Calculated properties

We ran r²SCAN on YSc4Pt5 [P4/mmm] and found that its mean Bader effective charge QB of Y is 1.73 e, its mean Bader effective charge QB of Sc is 1.68 e and its mean Bader effective charge QB of Pt is -1.69 e.
When La2NiGa10 [I4/mmm] is calculated with r²SCAN, the plasma energy ħω_p is 3.38 eV, the square root of the mean-square Fermi velocity is 6.13 ×10⁵ m/s, the ρ0 × λ is 29.5 ×10⁻¹⁶ Ω m², the lowest plasma frequency ωp is 2.04 eV, the plasma frequency along the direction where it is highest is 3.88 eV and the ρ0λ along the best axis is 23.3 ×10⁻¹⁶ Ω m².
When the O 1s core level of Y2WO6 [P2/c] (reference: IrO2, in space group 136) is calculated with r²SCAN, the EB measured from E_VBM is 527.75 eV, the core-level binding energy shift is -2.25 eV, the initial-state contribution to the core-level shift is -3.70 eV and the final-state relaxation component of ΔBE is 1.45 eV.
We ran HSE06 + SOC on holes in Cu2MoTe4 [I-42m] and found that its S (600 K, doping 1e+18 cm⁻³) is 551 uV/K, its S (600 K, doping 1e+19 cm⁻³) is 362 uV/K, its S (600 K, doping 1e+20 cm⁻³) is 183 uV/K and its S (600 K, doping 1e+21 cm⁻³) is 74 uV/K.
When RbTh2(PO4)3 [C2/c] is calculated with r²SCAN, the electron density-of-states effective mass is 20 m0, the NC (300 K) is 2.3e+21 cm⁻³, the energy difference between the first and second conduction bands is 0.00 eV, the hole effective mass is 4.3 m0, the mh* (DOS) is 5.6 m0 and the effective density of states at the valence band edge at room temperature is 3.3e+20 cm⁻³.
We ran r²SCAN on Ca6CuAg5 [Cmmm] and found that its 3d-projected local density of states at the Fermi level per eV per calcium atom is 0.89, its 3d-projected local density of states at the Fermi level per eV per copper atom is 0.066 and its 4d-projected local density of states at the Fermi level per eV per silver atom is 0.033.
We ran r²SCAN on Ti4NbNi4P4 [I4/m] and found that its ε2^inter(3 eV) is 16 and its ε2^inter(5 eV) is 10.
When CaMgPH [R-3m] is calculated with HSE06, the unit-cell parameter a is 4.198 angstrom, the lattice constant c is 29.16 angstrom, the calculated density is 2.157 g/cc, the average nearest-neighbor distance is 2.265 angstrom, the minimum distance from P to its nearest neighbors is 2.517 angstrom and the first-shell P bond distance (max.) is 2.517 angstrom.
When NaNpCl4 [Imma] is calculated with r2SCAN+rVV10, the net spin moment is 0.00 μB/atom.
When In vacancy in bixbyite In2O3 [Ia-3] (site 24d at 0.28 0 0.25) is calculated with HSE06 (remark: further charges may be stable), the charge-state transition level (1-/3-) referenced to the VBM is 2.12 eV and the charge-state transition level (1-/3-) under the CBM is 0.48 eV.
When electrons in Ba2HfTiO6 [P4mm] is calculated with r2SCAN + SOC, the highest power factor normalised by the relaxation time at room temperature is 6.7 ×10¹⁰ W/(m K² s), the highest power factor normalised by the relaxation time at 600 K is 20 ×10¹⁰ W/(m K² s) and the highest power factor normalised by the relaxation time at 900 K is 39 ×10¹⁰ W/(m K² s).
When NiTe2O5 [Pnma] is calculated with r2SCAN+U, the per-atom electron population of the occupied Ni(3d) states is 8.2, the centroid of the occupied Ni 3d PDOS (E_VBM = 0) is -2.68 eV, the per-atom electron population of the occupied Te(5s) states is 1.4, the centroid of the occupied Te 5s PDOS (E_VBM = 0) is -8.26 eV, the per-atom electron population of the occupied Te(5p) states is 1.9 and the centroid of the occupied Te 5p PDOS (E_VBM = 0) is -4.54 eV.
When BaSrNi2O6 [P-6m2] is calculated with PBEsol+U, the direction-averaged hole mass mh (harmonic mean) is 3.050 m0.
When Sc8N7 [Fm-3m] is calculated with r²SCAN, the net spin moment is 0.00 μB/atom.
When Na2NiVF7 [Imma] is calculated with r2SCAN+U and HSE06 (remark: has imaginary modes), the electronic contribution to the dielectric constant is 2.13, the RI is 1.46, the birefringence is 0.020, the below-gap reflectance is 0.035, the clamped-ion polarisability is 8.98 Å³ per formula unit and the highest polar LO phonon frequency is 636 cm⁻¹.
We ran PET-OMat-S (machine-learned potential) on BaSrPdZn [R3m] and found that its heat of formation is -0.45 eV atom⁻¹.